Computed values

| formula | symmetry | theory | remark | intrinsic carrier concentration at 300 K [cm⁻³] | intrinsic carrier concentration at 600 K [cm⁻³] | intrinsic carrier concentration at 900 K [cm⁻³] |
|---|---|---|---|---|---|---|
| TaS3 | P21/m, no. 11 | r2SCAN with spin–orbit coupling | The undoped crystal's own electrons and holes change the coefficient by 10 μV/K or more up to 10¹⁹ per cm³ at 300 K, up to 10²⁰ at 600 K and up to 10²⁰ at 900 K, and the second set's often at heavier doping and lower temperature too. Those values, of which some even have their sign reversed, hang on the gap, and on giving electrons and holes the same relaxation time. r2SCAN usually makes a gap too narrow. HSE06 gives these bands a gap of 0.49 eV | 2.2e+18 | 2.9e+19 | 8.6e+19 |